Calculated properties

Within DFT-r2SCAN, LaPt3Ga2 (P6/mmm, No. 191) is found to have a quadrupole asymmetry parameter for lanthanum of 0.00, an EFG tensor eigenvalue V_zz for Ga of -7.71 ×10²¹ V/m² and a quadrupole asymmetry parameter for gallium of 0.00.